When Bi2Cu2O2TeS [P4mm] is calculated with r²SCAN, the elastic constant C11 is 151 GPa, the elastic constant C12 is 54.8 GPa, the elastic constant C13 is 55.9 GPa, the elastic constant C33 is 101 GPa, the elastic constant C44 is 23.6 GPa and the elastic constant C66 is 41.9 GPa.
When Ca5PtAu2 [Pbam] is calculated with r²SCAN, the plasma frequency is 3.03 eV, the rms electron group velocity at EF is 4.39 ×10⁵ m/s, the resistivity–mean free path product (ρλ) is 25.0 ×10⁻¹⁶ Ω m², the minimum unscreened plasma frequency is 2.55 eV, the ωp,max is 3.27 eV and the figure of merit ρλ along the optimal transport axis is 22.0 ×10⁻¹⁶ Ω m².
We ran r²SCAN on SrRh₂Si [P6₃/mmc] and found that its unscreened plasma energy of the conduction electrons is 3.30 eV, its minimum unscreened plasma energy over polarizations is 2.58 eV, its lowest plasmon energy ħω_pl is 11.84 eV, its −ε1/ε2 at 633 nm is 0.29, its fraction of incident sunlight absorbed by an opaque specimen is 40 % and its visible light transmittance of a 10 nm film is 29 %.
When Cu₃O₂(BO₃) [P2₁/c] is calculated with r²SCAN, the hull distance is 24 meV/atom, the energy of cohesion is 4.78 eV atom⁻¹ and the density is 5.18 g cm⁻³.
When CaPt₂AlGe [P4/nmm] is calculated with r²SCAN, the ρλ figure of merit along the worst transport axis is 20.9 ×10⁻¹⁶ Ω m².
When ZrSiC₂ [P3m1] (under biaxial strain of +1.5% in the (0001) plane) is calculated with HSE06@PBE, the theoretical energy band gap is 1.14 eV.
We ran r²SCAN on a learned potential's paths on Cu migration by the interstitial mechanism in BaCuScS3 [Cmcm] (charge: 1, path: the easiest that leads in all three directions) and found that its migration energy for three-dimensional diffusion is 1.49 eV.
When a Hf atom occupying a Mo lattice site (8-fold site) in V₄Mo₃Co [P4/mmm] (1 out of 12) is calculated with r²SCAN, the DOS within ~0.4 eV of EF is 0.838 states/eV per atom, the spin polarisation of the electronic states near the Fermi level is 18.94 %, the total magnetization of the cell is 5.118 μB and the maximum site-projected spin moment is 1.449 μB.